Ga1 Na2 P2 Rb1 [Ibam, no. 72]
functional: r2SCAN+rVV10
absolute value of the nuclear quadrupole coupling constant of sodium: 4.96 MHz
frequency of the uppermost Na NQR line: 2.49 MHz
principal EFG component Vzz at the Ga site: -2.04 ×10²¹ V/m²
electric field gradient asymmetry η at the gallium nucleus: 0.95
absolute value of the nuclear quadrupole coupling constant of gallium: 8.42 MHz
frequency of the uppermost Ga NQR line: 4.80 MHz

Au2 Mg1 Si2 Sr1 [P-3m1, no. 164]
functional: DFT-r2SCAN
absolute value of the nuclear quadrupole coupling constant of magnesium: 2.25 MHz
frequency of the uppermost Mg NQR line: 0.676 MHz
principal EFG component Vzz at the Si site: 3.59 ×10²¹ V/m²
electric field gradient asymmetry η at the silicon nucleus: 0.00

Mg2 Pd3 Zn2 [Cmmm, no. 65]
functional: DFT-r2SCAN
absolute value of the nuclear quadrupole coupling constant of zinc: 8.54 MHz
frequency of the uppermost Zn NQR line: 2.47 MHz

SrZn2 [Imma]
functional: DFT-r2SCAN
absolute value of the nuclear quadrupole coupling constant of zinc: 5.51 MHz
frequency of the uppermost Zn NQR line: 1.53 MHz

Mn1 Ti2 Zr1 [Immm, no. 71]
functional: DFT-r2SCAN
absolute value of the nuclear quadrupole coupling constant of titanium: 18.6 MHz
frequency of the uppermost Ti NQR line: 3.98 MHz
principal EFG component Vzz at the Mn site: 3.45 ×10²¹ V/m²
electric field gradient asymmetry η at the manganese nucleus: 0.56
absolute value of the nuclear quadrupole coupling constant of manganese: 27.5 MHz
frequency of the uppermost Mn NQR line: 7.83 MHz

Ti2MoRh [P4/mmm]
functional: DFT-r2SCAN
absolute value of the nuclear quadrupole coupling constant of molybdenum: 3.32 MHz
frequency of the uppermost Mo NQR line: 0.996 MHz
principal EFG component Vzz at the Rh site: 9.65 ×10²¹ V/m²
electric field gradient asymmetry η at the rhodium nucleus: 0.00

Bi1 O3 Sb1 [Pnnm, no. 58]
functional: r2SCAN+rVV10
absolute value of the nuclear quadrupole coupling constant of antimony: 561 MHz
frequency of the uppermost Sb NQR line: 163 MHz

Ge1 K1 La1 S4 [P21, no. 4]
functional: r2SCAN+rVV10
absolute value of the nuclear quadrupole coupling constant of lanthanum: 37.2 MHz
frequency of the uppermost La NQR line: 7.59 MHz
principal EFG component Vzz at the Ge site: -3.01 ×10²¹ V/m²
electric field gradient asymmetry η at the germanium nucleus: 0.51
absolute value of the nuclear quadrupole coupling constant of germanium: 14.3 MHz
frequency of the uppermost Ge NQR line: 2.33 MHz

Rb2PtI2Br4 [I4/mmm]
functional: r2SCAN+rVV10
absolute value of the nuclear quadrupole coupling constant of iodine: 1356 MHz
frequency of the uppermost I NQR line: 407 MHz
principal EFG component Vzz at the Br site: 55.5 ×10²¹ V/m²
electric field gradient asymmetry η at the bromine nucleus: 0.04
absolute value of the nuclear quadrupole coupling constant of bromine: 414 MHz
frequency of the uppermost Br NQR line: 207 MHz

Al1 In2 Ir2 Pd1 Zr3 [Amm2, no. 38]
functional: DFT-r2SCAN
absolute value of the nuclear quadrupole coupling constant of indium: 171 MHz
frequency of the uppermost In NQR line: 28.2 MHz
principal EFG component Vzz at the Al site: 1.13 ×10²¹ V/m²
electric field gradient asymmetry η at the aluminum nucleus: 0.04
absolute value of the nuclear quadrupole coupling constant of aluminum: 4.02 MHz
frequency of the uppermost Al NQR line: 1.21 MHz

C11H10Cl2N2O9 [P21212, no. 18]
functional: r2SCAN+rVV10
absolute value of the nuclear quadrupole coupling constant of chlorine: 0.671 MHz
frequency of the uppermost Cl NQR line: 0.367 MHz

Ca1 Nb1 O6 W1 [Pc, no. 7]
functional: r2SCAN+U
absolute value of the nuclear quadrupole coupling constant of niobium: 63.4 MHz
frequency of the uppermost Nb NQR line: 10.5 MHz
principal EFG component Vzz at the W site: -11.5 ×10²¹ V/m²
electric field gradient asymmetry η at the tungsten nucleus: 0.33

yavapaiite-type SrGe(PO4)2 [C2/m, no. 12]
functional: DFT-r2SCAN
absolute value of the nuclear quadrupole coupling constant of germanium: 18.1 MHz
frequency of the uppermost Ge NQR line: 2.98 MHz
principal EFG component Vzz at the P site: -3.01 ×10²¹ V/m²
electric field gradient asymmetry η at the phosphorus nucleus: 0.01

Ba2GaAl4Ge3 [P-4m2]
functional: DFT-r2SCAN
absolute value of the nuclear quadrupole coupling constant of gallium: 28.0 MHz
frequency of the uppermost Ga NQR line: 14.0 MHz

Sr2MnS2F2 [P-4m2]
functional: DFT-r2SCAN
absolute value of the nuclear quadrupole coupling constant of manganese: 0.824 MHz
frequency of the uppermost Mn NQR line: 0.247 MHz
principal EFG component Vzz at the S site: 4.92 ×10²¹ V/m²
electric field gradient asymmetry η at the sulfur nucleus: 0.85
absolute value of the nuclear quadrupole coupling constant of sulfur: 8.25 MHz
frequency of the uppermost S NQR line: 4.59 MHz

Cs1 I3 O13 V2 [Ima2, no. 46]
functional: DFT-r2SCAN
absolute value of the nuclear quadrupole coupling constant of vanadium: 8.93 MHz
frequency of the uppermost V NQR line: 1.74 MHz

F8 Mn2 Ti1 [C2/m, no. 12]
functional: r2SCAN+U
absolute value of the nuclear quadrupole coupling constant of titanium: 17.0 MHz
frequency of the uppermost Ti NQR line: 3.62 MHz

Co1 La1 N3 [Cmmm, no. 65]
functional: DFT-r2SCAN
absolute value of the nuclear quadrupole coupling constant of cobalt: 36.2 MHz
frequency of the uppermost Co NQR line: 7.62 MHz

Br6 Cs1 Li1 Mo1 [C2, no. 5]
functional: r2SCAN+U+rVV10
absolute value of the nuclear quadrupole coupling constant of lithium: 0.025 MHz
frequency of the uppermost Li NQR line: 0.013 MHz
principal EFG component Vzz at the Mo site: -13.5 ×10²¹ V/m²
electric field gradient asymmetry η at the molybdenum nucleus: 0.09
absolute value of the nuclear quadrupole coupling constant of molybdenum: 7.17 MHz
frequency of the uppermost Mo NQR line: 2.15 MHz

Rh3 Y1 Zn2 [P6/mmm, no. 191]
functional: DFT-r2SCAN
absolute value of the nuclear quadrupole coupling constant of zinc: 21.1 MHz
frequency of the uppermost Zn NQR line: 6.33 MHz

Cr3 Ir1 N1 [Pm-3m, no. 221]
functional: DFT-r2SCAN
absolute value of the nuclear quadrupole coupling constant of nitrogen: 0.586 MHz
frequency of the uppermost N NQR line: 0.439 MHz

Hf1 Rh3 Zn2 [P-3m1, no. 164]
functional: DFT-r2SCAN
absolute value of the nuclear quadrupole coupling constant of zinc: 0.804 MHz
frequency of the uppermost Zn NQR line: 0.241 MHz

Mg1 O12 P3 Ti1 V1 [Cc, no. 9]
functional: r2SCAN+U
absolute value of the nuclear quadrupole coupling constant of titanium: 2.69 MHz
frequency of the uppermost Ti NQR line: 0.555 MHz
principal EFG component Vzz at the V site: -6.94 ×10²¹ V/m²
electric field gradient asymmetry η at the vanadium nucleus: 0.97
absolute value of the nuclear quadrupole coupling constant of vanadium: 8.73 MHz
frequency of the uppermost V NQR line: 1.68 MHz

Bi1 Cl1 O2 Pb1 [Cmcm, no. 63]
functional: DFT-r2SCAN
absolute value of the nuclear quadrupole coupling constant of chlorine: 0.996 MHz
frequency of the uppermost Cl NQR line: 0.500 MHz

Rb2BaSrCl6 [P21/c]
functional: r2SCAN+rVV10
absolute value of the nuclear quadrupole coupling constant of barium: 10.1 MHz
frequency of the uppermost Ba NQR line: 5.09 MHz
principal EFG component Vzz at the Sr site: 0.87 ×10²¹ V/m²
electric field gradient asymmetry η at the strontium nucleus: 0.76
absolute value of the nuclear quadrupole coupling constant of strontium: 6.41 MHz
frequency of the uppermost Sr NQR line: 1.02 MHz

SrCaNi(PO4)2 [P-1]
functional: r2SCAN+U
absolute value of the nuclear quadrupole coupling constant of calcium: 2.49 MHz
frequency of the uppermost Ca NQR line: 0.527 MHz
principal EFG component Vzz at the Ni site: 7.58 ×10²¹ V/m²
electric field gradient asymmetry η at the nickel nucleus: 0.18
absolute value of the nuclear quadrupole coupling constant of nickel: 29.7 MHz
frequency of the uppermost Ni NQR line: 14.9 MHz

Bi2 Sb1 Se4 [C2/m, no. 12]
functional: r2SCAN+rVV10
absolute value of the nuclear quadrupole coupling constant of antimony: 357 MHz
frequency of the uppermost Sb NQR line: 107 MHz

ScPt5Al2 [I4/mmm]
functional: DFT-r2SCAN
absolute value of the nuclear quadrupole coupling constant of aluminum: 2.28 MHz
frequency of the uppermost Al NQR line: 0.683 MHz

Co1 Mg1 Rh1 Zr1 [P4mm, no. 99]
functional: DFT-r2SCAN
absolute value of the nuclear quadrupole coupling constant of zirconium: 9.84 MHz
frequency of the uppermost Zr NQR line: 2.95 MHz
principal EFG component Vzz at the Co site: -1.55 ×10²¹ V/m²
electric field gradient asymmetry η at the cobalt nucleus: 0.00
absolute value of the nuclear quadrupole coupling constant of cobalt: 15.8 MHz
frequency of the uppermost Co NQR line: 3.38 MHz

HfZrMoPd [P4mm]
functional: DFT-r2SCAN
absolute value of the nuclear quadrupole coupling constant of zirconium: 11.0 MHz
frequency of the uppermost Zr NQR line: 3.29 MHz
principal EFG component Vzz at the Mo site: 8.96 ×10²¹ V/m²
electric field gradient asymmetry η at the molybdenum nucleus: 0.00
absolute value of the nuclear quadrupole coupling constant of molybdenum: 4.77 MHz
frequency of the uppermost Mo NQR line: 1.43 MHz

Hf2 In2 N1 Ti4 [I4/mmm, no. 139]
functional: DFT-r2SCAN
absolute value of the nuclear quadrupole coupling constant of titanium: 47.5 MHz
frequency of the uppermost Ti NQR line: 10.2 MHz
principal EFG component Vzz at the In site: -1.80 ×10²¹ V/m²
electric field gradient asymmetry η at the indium nucleus: 0.62
absolute value of the nuclear quadrupole coupling constant of indium: 33.6 MHz
frequency of the uppermost In NQR line: 5.43 MHz

Bi1 Pd2 Y5 [I4/mcm, no. 140]
functional: DFT-r2SCAN
absolute value of the nuclear quadrupole coupling constant of bismuth: 28.6 MHz
frequency of the uppermost Bi NQR line: 4.77 MHz